crystal	space group	functional	result
InNbO3	Fd-3m	HSE06	cell volume 1178 Å³; number of atoms in the cell 80
Rb9ScRh8Sn12O42	P-1	r²SCAN	cell volume (72 atoms) 1205 Å³